Computed values

Calculations on CaAl2O(BO3)2 (space group R-3c) with DFT-r2SCAN yield a √⟨u²⟩ per Cartesian component for Ca at 0 K of 0.049 Å, a √⟨u²⟩ per Cartesian component for Al at 0 K of 0.045 Å, a √⟨u²⟩ per Cartesian component for B at 0 K of 0.053 Å and a √⟨u²⟩ per Cartesian component for O at 0 K of 0.061 Å.
With DFT-r2SCAN, we obtain for LaAlTeO6 (space group P-31c) a √⟨u²⟩ per Cartesian component for La at 0 K of 0.035 Å, a √⟨u²⟩ per Cartesian component for Al at 0 K of 0.044 Å, a √⟨u²⟩ per Cartesian component for Te at 0 K of 0.028 Å and a √⟨u²⟩ per Cartesian component for O at 0 K of 0.055 Å.
Calculations on LiErS2 (space group R-3m) with DFT-r2SCAN yield a √⟨u²⟩ per Cartesian component for Li at 0 K of 0.115 Å, a √⟨u²⟩ per Cartesian component for Er at 0 K of 0.034 Å and a √⟨u²⟩ per Cartesian component for S at 0 K of 0.050 Å.
Calculations on Li3AlBi2 (space group Ibam) with DFT-r2SCAN yield a √⟨u²⟩ per Cartesian component for Li at 0 K of 0.122 Å, a √⟨u²⟩ per Cartesian component for Al at 0 K of 0.059 Å and a √⟨u²⟩ per Cartesian component for Bi at 0 K of 0.040 Å.
Calculations on Sr6YAl(BO3)6 (space group R-3) with DFT-r2SCAN yield a √⟨u²⟩ per Cartesian component for Sr at 0 K of 0.040 Å, a √⟨u²⟩ per Cartesian component for Y at 0 K of 0.036 Å, a √⟨u²⟩ per Cartesian component for Al at 0 K of 0.044 Å, a √⟨u²⟩ per Cartesian component for B at 0 K of 0.052 Å and a √⟨u²⟩ per Cartesian component for O at 0 K of 0.058 Å.
Calculations on Rb3NpO4(OH)2·3H2O (space group C2/c) with DFT-r2SCAN yield a √⟨u²⟩ per Cartesian component for Rb at 0 K of 0.055 Å, a √⟨u²⟩ per Cartesian component for Np at 0 K of 0.034 Å, a √⟨u²⟩ per Cartesian component for O at 0 K of 0.076 Å and a √⟨u²⟩ per Cartesian component for H at 0 K of 0.135 Å.
Calculations on SrIn2 (space group P63/mmc) with DFT-r2SCAN yield a √⟨u²⟩ per Cartesian component for Sr at 0 K of 0.045 Å and a √⟨u²⟩ per Cartesian component for In at 0 K of 0.042 Å.
With DFT-r2SCAN, we obtain for AgCrHfS4 (space group Cm) a √⟨u²⟩ per Cartesian component for Ag at 0 K of 0.060 Å, a √⟨u²⟩ per Cartesian component for Cr at 0 K of 0.043 Å, a √⟨u²⟩ per Cartesian component for Hf at 0 K of 0.035 Å and a √⟨u²⟩ per Cartesian component for S at 0 K of 0.049 Å.
Calculations on SbSiSe3 (space group R-3) with r2SCAN+rVV10 yield a √⟨u²⟩ per Cartesian component for Sb at 0 K of 0.045 Å, a √⟨u²⟩ per Cartesian component for Si at 0 K of 0.051 Å and a √⟨u²⟩ per Cartesian component for Se at 0 K of 0.047 Å.
Calculations on Nb3Al2C (space group P4132) with DFT-r2SCAN yield a √⟨u²⟩ per Cartesian component for Nb at 0 K of 0.032 Å, a √⟨u²⟩ per Cartesian component for Al at 0 K of 0.048 Å and a √⟨u²⟩ per Cartesian component for C at 0 K of 0.052 Å.
With r2SCAN+U, we obtain for Cu2InCrO4 (space group P-3m1) a √⟨u²⟩ per Cartesian component for Cu at 0 K of 0.050 Å, a √⟨u²⟩ per Cartesian component for In at 0 K of 0.033 Å, a √⟨u²⟩ per Cartesian component for Cr at 0 K of 0.037 Å and a √⟨u²⟩ per Cartesian component for O at 0 K of 0.051 Å.
Calculations on Fr2TcF6 (space group P-3m1) with DFT-r2SCAN yield a √⟨u²⟩ per Cartesian component for Fr at 0 K of 0.042 Å, a √⟨u²⟩ per Cartesian component for Tc at 0 K of 0.041 Å and a √⟨u²⟩ per Cartesian component for F at 0 K of 0.073 Å.
With DFT-r2SCAN, we obtain for ScCu2 (space group I4/mmm) a √⟨u²⟩ per Cartesian component for Sc at 0 K of 0.044 Å and a √⟨u²⟩ per Cartesian component for Cu at 0 K of 0.048 Å.
Calculations on NaBeSb (space group P63/mmc) with DFT-r2SCAN yield a √⟨u²⟩ per Cartesian component for Na at 0 K of 0.078 Å, a √⟨u²⟩ per Cartesian component for Be at 0 K of 0.074 Å and a √⟨u²⟩ per Cartesian component for Sb at 0 K of 0.041 Å.
With DFT-r2SCAN, we obtain for BaCdAsF (space group P4/nmm) a √⟨u²⟩ per Cartesian component for Ba at 0 K of 0.039 Å, a √⟨u²⟩ per Cartesian component for Cd at 0 K of 0.043 Å, a √⟨u²⟩ per Cartesian component for As at 0 K of 0.044 Å and a √⟨u²⟩ per Cartesian component for F at 0 K of 0.067 Å.
With r2SCAN+rVV10, we obtain for BaMg5Bi4 (space group P-3m1) a √⟨u²⟩ per Cartesian component for Ba at 0 K of 0.041 Å, a √⟨u²⟩ per Cartesian component for Mg at 0 K of 0.067 Å and a √⟨u²⟩ per Cartesian component for Bi at 0 K of 0.038 Å.